- CrSCl (chromium sulfide chloride) [Pmmn]: derived from the RPA on the spins' coupling (on r²SCAN+U's orbitals) (remark: too small to rank the orders) energy gain of the best antiparallel spin arrangement over parallel alignment in the random phase approximation -0.9 meV per magnetic atom